Q: What does DFT (r2SCAN) give for Mg6Ga5N (#167)?
A: The N_4s(EF) of Ga in states/(eV·Ga atom) is 0.055, the N_4p(EF) of Ga in states/(eV·Ga atom) is 0.38 and the N_2p(EF) of N in states/(eV·N atom) is 0.085.

Q: What does DFT (r2SCAN) give for SmFeB4 (#55)?
A: The N_5d(EF) of Sm in states/(eV·Sm atom) is 0.17, the N_3d(EF) of Fe in states/(eV·Fe atom) is 0.67 and the N_2p(EF) of B in states/(eV·B atom) is 0.092.

Task: estimate the DFT (r2SCAN) result for ScGa3 (P63/mmc).
Answer: N_3d(EF) of Sc in states/(eV·Sc atom) 0.51, N_4s(EF) of Ga in states/(eV·Ga atom) 0.043 and N_4p(EF) of Ga in states/(eV·Ga atom) 0.18

Q: What does r2SCAN+U give for Magnéli phase V5O9?
A: The N_3d(EF) of V in states/(eV·V atom) is 0.28 and the N_2p(EF) of O in states/(eV·O atom) is 0.026.

Task: estimate the DFT (r2SCAN) result for Sc4Co2RhGa (#166).
Answer: N_3d(EF) of Sc in states/(eV·Sc atom) 0.27, N_3d(EF) of Co in states/(eV·Co atom) 0.17, N_4d(EF) of Rh in states/(eV·Rh atom) 0.067, N_4s(EF) of Ga in states/(eV·Ga atom) 0.017 and N_4p(EF) of Ga in states/(eV·Ga atom) 0.16

Task: estimate the r2SCAN+rVV10 result for PtAlTe4 (#12).
Answer: N_5d(EF) of Pt in states/(eV·Pt atom) 0.10, N_3p(EF) of Al in states/(eV·Al atom) 0.079, N_5s(EF) of Te in states/(eV·Te atom) 0.011 and N_5p(EF) of Te in states/(eV·Te atom) 0.48

Task: estimate the DFT (r2SCAN) result for Ba3Pt2In (#14).
Answer: N_5d(EF) of Ba in states/(eV·Ba atom) 0.50, N_5d(EF) of Pt in states/(eV·Pt atom) 0.15, N_5s(EF) of In in states/(eV·In atom) 0.022 and N_5p(EF) of In in states/(eV·In atom) 1.00

Q: What does DFT (r2SCAN) give for Pt9CuSn2 (P4/mmm)?
A: The N_5d(EF) of Pt in states/(eV·Pt atom) is 0.82, the N_3d(EF) of Cu in states/(eV·Cu atom) is 0.50, the N_5s(EF) of Sn in states/(eV·Sn atom) is 0.15 and the N_5p(EF) of Sn in states/(eV·Sn atom) is 0.14.

Task: estimate the DFT (r2SCAN) result for NiCu4Au3 (#139).
Answer: N_3d(EF) of Ni in states/(eV·Ni atom) 0.68, N_3d(EF) of Cu in states/(eV·Cu atom) 0.11 and N_5d(EF) of Au in states/(eV·Au atom) 0.059

Task: estimate the DFT (r2SCAN) result for Ag4ZnAl7 (#164).
Answer: N_4d(EF) of Ag in states/(eV·Ag atom) 0.049, N_3d(EF) of Zn in states/(eV·Zn atom) 0.008 and N_3p(EF) of Al in states/(eV·Al atom) 0.20

Q: What does DFT (r2SCAN) give for Ta4Ge2C (Pbam)?
A: The N_5d(EF) of Ta in states/(eV·Ta atom) is 0.53, the N_4s(EF) of Ge in states/(eV·Ge atom) is 0.009, the N_4p(EF) of Ge in states/(eV·Ge atom) is 0.11 and the N_2p(EF) of C in states/(eV·C atom) is 0.052.

Q: What does DFT (r2SCAN) give for ScZrFe2 (Fm-3m)?
A: The N_3d(EF) of Sc in states/(eV·Sc atom) is 0.40, the N_4d(EF) of Zr in states/(eV·Zr atom) is 0.51 and the N_3d(EF) of Fe in states/(eV·Fe atom) is 1.57.

Task: estimate the DFT (r2SCAN) result for Ti3TaN2 (#63).
Answer: N_3d(EF) of Ti in states/(eV·Ti atom) 0.56, N_5d(EF) of Ta in states/(eV·Ta atom) 0.46 and N_2p(EF) of N in states/(eV·N atom) 0.061

Task: estimate the DFT (r2SCAN) result for La2Ru2Ga3 (#2).
Answer: N_5d(EF) of La in states/(eV·La atom) 0.41, N_4f(EF) of La in states/(eV·La atom) 0.072, N_4d(EF) of Ru in states/(eV·Ru atom) 0.55, N_4s(EF) of Ga in states/(eV·Ga atom) 0.036 and N_4p(EF) of Ga in states/(eV·Ga atom) 0.30

Task: estimate the DFT (r2SCAN) result for Ta2Zn3Ge (#194).
Answer: N_5d(EF) of Ta in states/(eV·Ta atom) 0.54, N_3d(EF) of Zn in states/(eV·Zn atom) 0.012, N_4s(EF) of Ge in states/(eV·Ge atom) 0.009 and N_4p(EF) of Ge in states/(eV·Ge atom) 0.12

Task: estimate the DFT (r2SCAN) result for Y4Zn5Si6 (#36).
Answer: N_4d(EF) of Y in states/(eV·Y atom) 0.12, N_3d(EF) of Zn in states/(eV·Zn atom) 0.005 and N_3p(EF) of Si in states/(eV·Si atom) 0.093

Task: estimate the DFT (r2SCAN) result for NbPtSi (P-62m).
Answer: N_4d(EF) of Nb in states/(eV·Nb atom) 1.30, N_5d(EF) of Pt in states/(eV·Pt atom) 0.26 and N_3p(EF) of Si in states/(eV·Si atom) 0.071

Task: estimate the DFT (r2SCAN) result for Sr2Ni3CuSi2 (#156).
Answer: N_4d(EF) of Sr in states/(eV·Sr atom) 0.33, N_3d(EF) of Ni in states/(eV·Ni atom) 0.53, N_3d(EF) of Cu in states/(eV·Cu atom) 0.11 and N_3p(EF) of Si in states/(eV·Si atom) 0.43

Q: What does DFT (r2SCAN) give for CrRh5Ir2 (#139)?
A: The N_3d(EF) of Cr in states/(eV·Cr atom) is 0.91, the N_4d(EF) of Rh in states/(eV·Rh atom) is 0.86 and the N_5d(EF) of Ir in states/(eV·Ir atom) is 0.98.

Q: What does DFT (r2SCAN) give for CrPd6Bi (#123)?
A: The N_3d(EF) of Cr in states/(eV·Cr atom) is 1.77, the N_4d(EF) of Pd in states/(eV·Pd atom) is 0.57, the N_6s(EF) of Bi in states/(eV·Bi atom) is 0.074 and the N_6p(EF) of Bi in states/(eV·Bi atom) is 0.38.

Q: What does DFT (r2SCAN) give for Zr2C (#136)?
A: The N_4d(EF) of Zr in states/(eV·Zr atom) is 0.81 and the N_2p(EF) of C in states/(eV·C atom) is 0.094.

Task: estimate the DFT (r2SCAN) result for Fe3Rh2Pt (#123).
Answer: N_3d(EF) of Fe in states/(eV·Fe atom) 0.55, N_4d(EF) of Rh in states/(eV·Rh atom) 0.39 and N_5d(EF) of Pt in states/(eV·Pt atom) 0.18

Q: What does DFT (r2SCAN) give for Sc5Ni4Cu (#123)?
A: The N_3d(EF) of Sc in states/(eV·Sc atom) is 0.61, the N_3d(EF) of Ni in states/(eV·Ni atom) is 0.49 and the N_3d(EF) of Cu in states/(eV·Cu atom) is 0.11.

Q: What does r2SCAN+rVV10 give for La4AsSe3 (#65)?
A: The N_5d(EF) of La in states/(eV·La atom) is 0.71, the N_4f(EF) of La in states/(eV·La atom) is 0.16, the N_4s(EF) of As in states/(eV·As atom) is 0.002, the N_4p(EF) of As in states/(eV·As atom) is 0.073 and the N_4p(EF) of Se in states/(eV·Se atom) is 0.061.

Q: What does DFT (r2SCAN) give for antiperovskite Nd3InN (#221)?
A: The N_5d(EF) of Nd in states/(eV·Nd atom) is 0.56, the N_5s(EF) of In in states/(eV·In atom) is 0.00, the N_5p(EF) of In in states/(eV·In atom) is 0.013 and the N_2p(EF) of N in states/(eV·N atom) is 0.044.

Task: estimate the DFT (r2SCAN) result for Sc4HfNi5 (#123).
Answer: N_3d(EF) of Sc in states/(eV·Sc atom) 0.58, N_5d(EF) of Hf in states/(eV·Hf atom) 0.62 and N_3d(EF) of Ni in states/(eV·Ni atom) 0.47

Task: estimate the DFT (r2SCAN) result for Sc2WRu3 (#65).
Answer: N_3d(EF) of Sc in states/(eV·Sc atom) 0.12, N_5d(EF) of W in states/(eV·W atom) 0.46 and N_4d(EF) of Ru in states/(eV·Ru atom) 0.18

Task: estimate the DFT (r2SCAN) result for V2Ni9Sb (#123).
Answer: N_3d(EF) of V in states/(eV·V atom) 1.67, N_3d(EF) of Ni in states/(eV·Ni atom) 0.60, N_5s(EF) of Sb in states/(eV·Sb atom) 0.011 and N_5p(EF) of Sb in states/(eV·Sb atom) 0.63

Q: What does DFT (r2SCAN) give for Ti4NbB6 (#65)?
A: The N_3d(EF) of Ti in states/(eV·Ti atom) is 0.86, the N_4d(EF) of Nb in states/(eV·Nb atom) is 0.53 and the N_2p(EF) of B in states/(eV·B atom) is 0.083.

Task: estimate the DFT (r2SCAN) result for Zr2Ag3Al2 (Cmmm).
Answer: N_4d(EF) of Zr in states/(eV·Zr atom) 0.89, N_4d(EF) of Ag in states/(eV·Ag atom) 0.061 and N_3p(EF) of Al in states/(eV·Al atom) 0.15

Task: estimate the DFT (r2SCAN) result for CaNiGa (P4/nmm).
Answer: N_3d(EF) of Ca in states/(eV·Ca atom) 0.51, N_3d(EF) of Ni in states/(eV·Ni atom) 0.75, N_4s(EF) of Ga in states/(eV·Ga atom) 0.032 and N_4p(EF) of Ga in states/(eV·Ga atom) 0.67

Q: What does DFT (r2SCAN) give for Ba2Fe2Si2C (#12)?
A: The N_5d(EF) of Ba in states/(eV·Ba atom) is 0.31, the N_3d(EF) of Fe in states/(eV·Fe atom) is 0.96, the N_3p(EF) of Si in states/(eV·Si atom) is 0.31 and the N_2p(EF) of C in states/(eV·C atom) is 0.16.